Simulation summary

BiSn4TeSe2 [P2/m] by r2SCAN+rVV10 → states at the Fermi level 0.45 per eV per atom
cubic Laves phase Mn2U by r2SCAN → states at the Fermi level 1.01 per eV per atom
Np2Si4Tc3 [P2_1/c, monoclinic] by r2SCAN → states at the Fermi level 0.55 per eV per atom
SrMgCuZn2 [Imm2] by r2SCAN → states at the Fermi level 0.54 per eV per atom
Al3Sr2Zn [Pmm2, orthorhombic] by r2SCAN → states at the Fermi level 0.46 per eV per atom
NPtSc3 [Pm-3m, cubic] by r2SCAN → states at the Fermi level 0.60 per eV per atom
Ba2GaIr2Zn3 [Cm, monoclinic] by r2SCAN → states at the Fermi level 0.58 per eV per atom
Sc6Pd5Ge [P2/m] by r2SCAN → states at the Fermi level 0.56 per eV per atom
La8CN3 [C2/m] by r2SCAN+rVV10 → states at the Fermi level 0.49 per eV per atom
C2Hf4SSb [P-6m2, hexagonal] by r2SCAN → states at the Fermi level 0.32 per eV per atom
Au2BaBiSn [I-4m2, tetragonal] by r2SCAN+rVV10 → states at the Fermi level 0.36 per eV per atom
Ca4Cu3Ga [Pmm2, orthorhombic] by r2SCAN → states at the Fermi level 0.60 per eV per atom
AuBaIn2 [Cmcm, orthorhombic] by r2SCAN → states at the Fermi level 0.46 per eV per atom
Ni3Zn [Cmmm] by r2SCAN → states at the Fermi level 0.76 per eV per atom
V6CP2 [C2/m] by r2SCAN → states at the Fermi level 0.52 per eV per atom
Hf2TaZn6 [P6/mmm, hexagonal] by r2SCAN → states at the Fermi level 0.56 per eV per atom
Y3Al2Ge4 [P-1] by r2SCAN → states at the Fermi level 0.39 per eV per atom
CaGe3La2Pd4 [P-4m2, tetragonal] by r2SCAN → states at the Fermi level 0.57 per eV per atom
Fe14GeIr [Cmmm, orthorhombic] by r2SCAN → states at the Fermi level 0.56 per eV per atom
CaSn [Cmcm, orthorhombic] by r2SCAN → states at the Fermi level 0.41 per eV per atom
AlNi12Sn3 [P4/mmm, tetragonal] by r2SCAN → states at the Fermi level 0.51 per eV per atom
Ca3SrZn8 [P3m1, trigonal] by r2SCAN → states at the Fermi level 0.43 per eV per atom
Au6MgPd5 [Immm, orthorhombic] by r2SCAN → states at the Fermi level 0.31 per eV per atom
Bi2GeRh3 [Cmc2_1, orthorhombic] by r2SCAN → states at the Fermi level 0.50 per eV per atom